Calculated properties

formula  theory  wire grid's extinction ratio at 365 nm [dB]  wire grid's transmittance at 365 nm [%]
β-BW  Meep, on r²SCAN  25.6  65